Calculated properties

Sr₂Ge(001)/SrCO₃(100) stack by r²SCAN+rVV10 => work of separation W_sep 1.08 J m⁻², shortest interatomic distance across the interface 2.53 angstrom, interfacial dipole 0.296 eV